Computed values

Within r²SCAN, CeY2PuO8 (space group Pmmm) is found to have a unit cell volume of 152.2 Å³ and a number of atoms in the cell of 12.
Within r²SCAN, ScHf2Ti6N9 (space group R-3m) is found to have a cell volume V (hexagonal axes) of 547.0 Å³ and a number of atoms in the cell of 54.
Pt2Ni2AgIrAl6 (space group I4mm) was studied in PBEsol, where its volume of the unit cell (Z = 2) equals 324.7 Å³ and its volume per atom equals 13.53 Å³.
Within BEEF-vdW, RuCu2Al3 (space group P-3m1) is found to have a unit cell volume (6 atoms) of 80.94 Å³.
Ba3Cr2O8 (space group R-3m) was studied in RPBE, where its unit cell volume (hexagonal axes, 39 atoms) equals 657.5 Å³ and its volume per atom equals 16.86 Å³.
Hf2MoIn (space group P4/mmm) was studied in r²SCAN, where its volume of the conventional unit cell equals 79.84 Å³, its number of formula units Z equals 1 and its volume per atom equals 19.96 Å³.
Bi2InO4F (space group C2/m) was studied in SevenNet-l3i5 (machine-learned potential), where its cell volume V equals 231.6 Å³ and its number of formula units Z equals 2.
Within PET-OMat-S (machine-learned potential), Ti2VCN2 (space group Cm) is found to have a volume of the unit cell of 115.9 Å³, a number of atoms in the cell of 12 and a volume per atom of 9.655 Å³.